Simulation summary

ScZrV2Sb2 (I4mm) by r²SCAN => net magnetic moment μ 0.00 Bohr magnetons per atom
Cs3In3(PO4)4 (C2/c) by r²SCAN => modulus of elasticity in shear 28.3 GPa, modulus of elasticity in tension 73.2 GPa, Poisson's ratio σ 0.29, density 4.48 g/cc, incompressibility K 58.1 GPa, AU 0.42
Ca3Mg2Sb4 (C2/m, monoclinic) by r2SCAN+rVV10 => density of states at the Fermi energy including spin-orbit interaction 0.13 per eV per atom
CsAlTe2 (C2/c, monoclinic) by HSE06 => cell volume per atom 42.9 A^3/atom